Calculated properties

[PBE+D3(BJ)] N₂PbZr (#156): cell volume V = 78.23 Å³, number of atoms in the cell = 4, volume per atom = 19.56 Å³
[DFT (PBEsol)] AlGe₂Ni₇ (#139): cell volume V = 243.5 Å³, number of atoms in the cell = 20, volume per atom = 12.18 Å³